Computed values

| Formula | Space group | System | experiment | Method | Result |
|---|---|---|---|---|---|
| Pd | Fm-3m | (001) surface, 7.8 Å film | Pd (Fm-3m): work function 5 eV (photoelectric) | GGA-PBE | electron work function 5.08 eV |
| Cd4AsSe2Cl | Pm | - | - | r²SCAN+rVV10 | volume per atom 28.6 Å^3/atom |